Computed values

compound; symmetry; theory; plasma frequency [eV]; rms Fermi velocity [×10⁵ m/s]; resistivity times mean free path [×10⁻¹⁶ Ω m²]; lowest plasma frequency [eV]; highest plasma frequency [eV]; resistivity times mean free path along best axis [×10⁻¹⁶ Ω m²]
Zr₄CuGa₃; Pmm2; r2SCAN; 3.48; 3.14; 13.4; 2.51; 4.47; 8.41